Simulation summary

Formula; Space group; Theory; Result
ScGa2; P21/m; PBEsol; cell volume V (Z = 2) 107.0 Å³
Au6 Co8 Sn13 Zr13; #146; r2SCAN; unit cell volume (hexagonal axes, Z = 3) 2418 Å³
Ag8 Li3; #12; PBEsol; "volume of the unit cell 351.4 Å³; number of atoms in the cell 22"
Al1 Ga2 In1 P2 Sb2; #1; r2SCAN; cell volume (8 atoms) 204.8 Å³
Mo1 Rh6 Sn1; #123; SevenNet-0 (machine-learned potential); "unit cell volume 120.9 Å³; number of atoms in the cell 8"
L12 ZrRh3; Pm-3m; BEEF-vdW; "volume of the conventional unit cell 62.80 Å³; number of formula units Z 1"
SrGa2Se4; Cccm; HSE06+D3; cell volume V (28 atoms) 712.6 Å³
H1 Nb1 O4 V1; #1; r2SCAN+rVV10; "volume of the conventional unit cell 138.9 Å³; number of atoms in the cell 14"